AlGaNP in R3m / MACE-MPA-0 (machine-learned potential) / cell volume (hexagonal axes): 190.7 Å³ / number of atoms in the cell: 12 / volume per atom: 15.89 Å³
LaTlS2 in R3m / vdW-DF2 / cell volume (hexagonal axes, 12 atoms): 384.2 Å³ / volume per atom: 32.01 Å³
AgAlSe₂ (silver aluminium diselenide) in R-3m / PBEsol+D3 / cell volume (hexagonal axes, 12 atoms): 271.1 Å³ / volume per atom: 22.59 Å³
W₃MoSe₇Te in P3m1 / r2SCAN+D3(BJ) / cell volume: 252.9 Å³ / number of atoms in the cell: 12 / volume per atom: 21.07 Å³
SnSrBr₆ in Fm-3m / DFT-r2SCAN / cell volume (32 atoms): 1437 Å³
Fe₃MnNi₄ in I4/mmm / r2SCAN+rVV10 (remark: doubtful: it relaxed to a cell whose proportions differ from the given one's by over 8%) / cell volume: 182.0 Å³ / number of atoms in the cell: 16
BSi₂P in I-42d / DFT-PBEsol / cell volume (Z = 4): 241.5 Å³
Ca₂GeSe₃ in P-3m1 / WC / cell volume: 146.0 Å³ / number of atoms in the cell: 6 / volume per atom: 24.33 Å³
Re₃BiO₁₂ in P6₃/m / r2SCAN+rVV10 / cell volume: 501.8 Å³ / number of atoms in the cell: 32
NaCs₂As in P6₃/mmc / r2SCAN+rVV10 / cell volume (8 atoms): 312.0 Å³
Ba₄NI₄F in Pnnm / r2SCAN+rVV10 / cell volume: 1452 Å³ / number of formula units Z: 4 / volume per atom: 36.29 Å³
Al₂LuLaO₆ in Imm2 / WC / cell volume: 209.6 Å³ / number of atoms in the cell: 20
Hf4CoGa3 in Pmm2 / DFT-r2SCAN / cell volume (Z = 1): 143.4 Å³
Hg₃TeSe₂ in Cc / DFT-r2SCAN / cell volume (24 atoms): 754.3 Å³ / volume per atom: 31.43 Å³
In₂B₂AsBi₃ in C2 / SevenNet-0 (machine-learned potential) (remark: doubtful: it relaxed to a cell whose proportions differ from the given one's by over 8%) / cell volume: 404.2 Å³ / number of atoms in the cell: 16
K₂SbOF₅ in P3₁ / r2SCAN+rVV10 / cell volume (27 atoms): 404.7 Å³
Pd₂ZrP₂ in P-3m1 / DFT-HSE06 / cell volume (5 atoms): 81.75 Å³ / volume per atom: 16.35 Å³
ZnSrSO₅ in C2/c / DFT-PBEsol / cell volume (32 atoms): 350.1 Å³
La4Se3O4 in Amm2 / MACE-MPA-0 (machine-learned potential) / cell volume (22 atoms): 463.8 Å³ / volume per atom: 21.08 Å³
Ba2CdS3 in Pnma / DFT-r2SCAN / cell volume (Z = 4): 682.0 Å³
Al₂Zn₃Ge₃P₈ in P-4 / DFT-r2SCAN / cell volume: 321.0 Å³ / number of formula units Z: 1 / volume per atom: 20.06 Å³
LuScTa2O8 in P2 / rSCAN / cell volume (12 atoms): 145.0 Å³
Rb2AuCl6 in Cmmm / rev-vdW-DF2 / cell volume (Z = 2): 561.2 Å³
CuNi₅ in P4/mmm / optB88-vdW / cell volume: 65.87 Å³ / number of atoms in the cell: 6 / volume per atom: 10.98 Å³